1. ordered Hf0.5Zr1.5ZnN [Cm, No. 8]: r²SCAN+SOC (remark: doubtful: it includes the strain energy of another functional's geometry) mixing enthalpy with respect to R-3m Hf2ZnN and R-3m Zr2ZnN -5.702 meV/atom